Computed values

[r2SCAN] MgMnO2 (space group P4/mmm, no. 123) (remark: not the ground state): conventional cell volume (4 atoms) = 40.99 Å³
[HSE06] Au3Pt4Sn (space group I4/mmm, no. 139): conventional cell volume (Z = 2) = 265.0 Å³, volume per atom = 16.56 Å³
[r2SCAN] Fe5NbV4 (space group P4/mmm, no. 123): volume of the conventional unit cell (Z = 1) = 130.4 Å³, volume per atom = 13.04 Å³
[PBEsol] ordered Ga0.8Al0.2Sb (space group Imm2, no. 44): cell volume = 573.3 Å³, number of atoms in the cell = 20, volume per atom = 28.66 Å³
[r²SCAN+D4] Hf2S6Th (space group P-31m, no. 162): volume of the unit cell (Z = 1) = 227.6 Å³, volume per atom = 25.29 Å³
[PET-OMat-S (machine-learned potential)] beta-lithium aluminide: cell volume = 254.7 Å³, number of atoms in the cell = 16, volume per atom = 15.92 Å³
[r2SCAN] MoN3TiZr (space group I4mm, no. 107): volume of the unit cell (12 atoms) = 128.1 Å³
[r2SCAN] Ho3Au3Sb4 (space group I-43d): unit cell volume = 956.8 Å³, number of atoms in the cell = 40, volume per atom = 23.92 Å³
[r2SCAN] Ga3Ge2Sc3Zn (space group P-62m, no. 189): cell volume = 158.0 Å³, number of formula units Z = 1
[r2SCAN] Cr3GaGe2Ti3 (space group P-6, no. 174): unit cell volume = 135.8 Å³, number of atoms in the cell = 9
[SevenNet-l3i5 (machine-learned potential)] MgNi3Si (space group Pm-3m, no. 221): unit cell volume (Z = 1) = 70.63 Å³
[HSE06+D3] BrSY (space group Pmmn, no. 59): conventional cell volume = 167.7 Å³, number of formula units Z = 2
[r2SCAN] Al3Co4W (space group I4/mmm, no. 139): unit cell volume (Z = 2) = 192.7 Å³
[r²SCAN+U] CoFr2O3 (space group C2/m, no. 12): unit cell volume = 565.2 Å³, number of formula units Z = 4
[PBEsol] Cl3Li (space group R-3m, no. 166): conventional cell volume (hexagonal axes) = 269.2 Å³, number of atoms in the cell = 12
[r2SCAN] IrBe (space group Pm-3m): volume of the conventional unit cell (2 atoms) = 21.58 Å³
[r2SCAN] K3ScV2O8 (space group P-3m1): conventional cell volume (14 atoms) = 212.4 Å³
[LDA] HfSSe (space group P3m1, no. 156): unit-cell volume = 65.44 Å³, number of atoms in the cell = 3
[r2SCAN] Mn4RuV5 (space group P4/mmm, no. 123): unit-cell volume (10 atoms) = 132.9 Å³
[PET-OMAD-S (machine-learned potential)] AlN2Sc (space group C2/m, no. 12): cell volume V = 157.0 Å³, number of formula units Z = 4
[PBEsol] NiRu3 (space group Pm-3m, no. 221): cell volume = 50.72 Å³, number of atoms in the cell = 4, volume per atom = 12.68 Å³
[PBEsol] N2TiZr (space group R-3m, no. 166): unit cell volume (hexagonal axes) = 127.8 Å³, number of formula units Z = 3
[revTPSS] Hf2InN (space group P63/mmc, no. 194): conventional cell volume (Z = 2) = 131.7 Å³
[r2SCAN] TiNbC2 (space group R-3m): conventional cell volume (hexagonal axes) = 128.7 Å³, number of formula units Z = 3
[r²SCAN+rVV10] Cs2SiCl6 (space group Fm-3m): volume of the conventional unit cell = 1026 Å³, number of formula units Z = 4
[rSCAN] Al5Co2Ru3 (space group P4/mmm, no. 123): unit cell volume = 125.4 Å³, number of formula units Z = 1, volume per atom = 12.54 Å³
[PBEsol] Al2CoCu2 (space group Imm2, no. 44): unit cell volume (10 atoms) = 123.1 Å³
[r²SCAN+rVV10] CuGeAsTe (space group Pca21): unit cell volume (16 atoms) = 383.2 Å³
[SevenNet-l3i5 (machine-learned potential)] Co2TlSe2 (space group I4/mmm): cell volume (Z = 2) = 204.9 Å³
[MACE-MPA-0 (machine-learned potential)] AlGeKO4 (space group P31c, no. 159): unit cell volume = 225.4 Å³, number of atoms in the cell = 14
[r2SCAN] CaIn9Mg2 (space group P4/mmm, no. 123): volume of the conventional unit cell = 297.4 Å³, number of formula units Z = 1, volume per atom = 24.78 Å³
[WC] AuGaSSe (space group I212121, no. 24): cell volume (Z = 4) = 366.3 Å³